We ran PET-MAD-S 1.6 (machine-learned potential) on Be2CaP2 in P-3m1 and found that its formation energy is -0.87 eV/atom.